monoclinic BaCaBO3F in Cm
functional: r²SCAN
E_above_hull: 7 meV per atom
atomization energy per atom: 6.16 eV/atom
theoretical density: 4.13 g/cm3

C14H14Br4O5 in P-1
functional: r2SCAN+rVV10
E_above_hull: 236 meV per atom
atomization energy per atom: 4.65 eV/atom
theoretical density: 2.31 g/cm3

trigonal Pt2Ba5O9 in P321
functional: r²SCAN
E_above_hull: 0.0 meV per atom
atomization energy per atom: 5.13 eV/atom
theoretical density: 7.58 g/cm3
formation energy per atom including spin-orbit coupling: -2.194 eV/atom

rhombohedral Mn3GeBr8 in R-3m
functional: r2SCAN+U+rVV10
E_above_hull: 7 meV per atom
theoretical density: 4.40 g/cm3

trigonal Ca2SrP2 in P-3m1
functional: r2SCAN+rVV10
E_above_hull: 0.0 meV per atom
atomization energy per atom: 4.04 eV/atom
theoretical density: 2.69 g/cm3

cubic AcK2IO6 in Fm-3m
functional: r²SCAN
E_above_hull: 0.0 meV per atom
atomization energy per atom: 4.19 eV/atom
theoretical density: 5.44 g/cm3
formation energy per atom including spin-orbit coupling: -1.828 eV/atom

C11H10O4 in P-1
functional: r2SCAN+rVV10
E_above_hull: 249 meV per atom
atomization energy per atom: 5.07 eV/atom
theoretical density: 1.51 g/cm3

KMnO4 in Pnma
functional: r²SCAN
E_above_hull: 25 meV per atom
atomization energy per atom: 4.13 eV/atom
theoretical density: 2.79 g/cm3
measured: cohesive energy 2203.8 kJ/mol, or 3.8068 eV per atom (enthalpy of atomisation at 298 K), density 2.703 g/cm³ (293 K)

monoclinic C8H9NO3 in P2_1
functional: r2SCAN+rVV10
E_above_hull: 275 meV per atom
atomization energy per atom: 4.83 eV/atom
theoretical density: 1.47 g/cm3

cubic SnCs2GeI6 in Fm-3m
functional: r2SCAN+rVV10
E_above_hull: 16 meV per atom
atomization energy per atom: 2.77 eV/atom
theoretical density: 4.65 g/cm3
formation energy per atom including spin-orbit coupling: -0.971 eV/atom

orthorhombic RbSeH·H2O in Cmc2_1
functional: r2SCAN+rVV10
E_above_hull: 25 meV per atom
atomization energy per atom: 3.16 eV/atom
theoretical density: 2.94 g/cm3

tetragonal InAsO4 in I4_1/a
functional: r²SCAN
E_above_hull: 22 meV per atom
atomization energy per atom: 4.35 eV/atom
theoretical density: 6.45 g/cm3

triclinic CuCs2I8 in P-1
functional: r2SCAN+rVV10
E_above_hull: 37 meV per atom
atomization energy per atom: 2.28 eV/atom
theoretical density: 4.76 g/cm3
formation energy per atom including spin-orbit coupling: -0.698 eV/atom

tetragonal NpOBr4 in I4/m
functional: r2SCAN+rVV10
E_above_hull: 60 meV per atom
atomization energy per atom: 3.81 eV/atom
theoretical density: 5.33 g/cm3
formation energy per atom including spin-orbit coupling: -1.575 eV/atom

rock-salt AgBr in Fm-3m
functional: r²SCAN
E_above_hull: 0.0 meV per atom
atomization energy per atom: 2.56 eV/atom
theoretical density: 6.44 g/cm3
measured: cohesive energy 2.55 eV per atom, density 6.47 g/cm³ (face centered cubic)

tetragonal Zn2NCl in I-42d
functional: r²SCAN
E_above_hull: 14 meV per atom
atomization energy per atom: 2.89 eV/atom
theoretical density: 4.56 g/cm3

monoclinic C9H9N5O3 in Cc
functional: r2SCAN+rVV10
E_above_hull: 399 meV per atom
atomization energy per atom: 4.80 eV/atom
theoretical density: 1.55 g/cm3

Ag2MgSiTe4 in I-42m
functional: r2SCAN+rVV10
E_above_hull: 30 meV per atom
atomization energy per atom: 3.17 eV/atom
theoretical density: 5.25 g/cm3
formation energy per atom including spin-orbit coupling: -0.286 eV/atom

monoclinic SnPuK2Br8 in P2/m
functional: r2SCAN+U
E_above_hull: 97 meV per atom
theoretical density: 3.95 g/cm3

RbNa2BO3 in Pmmn
functional: r²SCAN
E_above_hull: 0.0 meV per atom
atomization energy per atom: 4.66 eV/atom
theoretical density: 3.32 g/cm3

monoclinic Ta4La6Sr5O24 in C2/c
functional: r²SCAN
E_above_hull: 0.0 meV per atom
atomization energy per atom: 6.87 eV/atom
theoretical density: 7.04 g/cm3
formation energy per atom including spin-orbit coupling: -3.472 eV/atom

CsCl-type SrTe
functional: r2SCAN+rVV10
E_above_hull: 250 meV per atom
atomization energy per atom: 4.01 eV/atom
theoretical density: 5.37 g/cm3
formation energy per atom including spin-orbit coupling: -1.782 eV/atom
measured: SrTe (Fm-3m): cohesive energy 165 kcal/mol; SrTe (rock-salt, Fm-3m): density 4.83 g/cm³

NaUI4Br2 in C2
functional: r2SCAN+U
E_above_hull: 46 meV per atom
theoretical density: 4.59 g/cm3

monoclinic TlS2AtO8 in C2/m
functional: r²SCAN
E_above_hull: 0.0 meV per atom
theoretical density: 4.75 g/cm3
formation energy per atom including spin-orbit coupling: -1.144 eV/atom

monoclinic MgBaB2O5 in P2_1/c
functional: r²SCAN
E_above_hull: 0.0 meV per atom
atomization energy per atom: 6.30 eV/atom
theoretical density: 3.95 g/cm3

orthorhombic CoPSe in Pbca
functional: r²SCAN
E_above_hull: 0.0 meV per atom
atomization energy per atom: 4.02 eV/atom
theoretical density: 6.35 g/cm3
measured: density 6.39 g/cm³ (pararammelsbergite type, 298 K, X-ray density)

triclinic CrO5P in P-1
functional: r2SCAN+U
E_above_hull: 35 meV per atom
theoretical density: 3.27 g/cm3

orthorhombic BeGdRbSe3 in Cmcm
functional: r2SCAN+rVV10
E_above_hull: 44 meV per atom
atomization energy per atom: 4.46 eV/atom
theoretical density: 4.92 g/cm3

orthorhombic CoLi3Na2O4 in Pnnm
functional: r2SCAN+U
E_above_hull: 0.0 meV per atom
theoretical density: 3.01 g/cm3

C8H17N3O4 in P21
functional: r2SCAN+rVV10
E_above_hull: 160 meV per atom
atomization energy per atom: 4.36 eV/atom
theoretical density: 1.37 g/cm3

Fr2S2O6 in P63mc
functional: r²SCAN
E_above_hull: 16 meV per atom
theoretical density: 4.69 g/cm3
formation energy per atom including spin-orbit coupling: -1.750 eV/atom

cubic IrBaKH6 in F-43m
functional: r²SCAN
E_above_hull: 0.0 meV per atom
atomization energy per atom: 3.32 eV/atom
theoretical density: 4.83 g/cm3
formation energy per atom including spin-orbit coupling: -0.649 eV/atom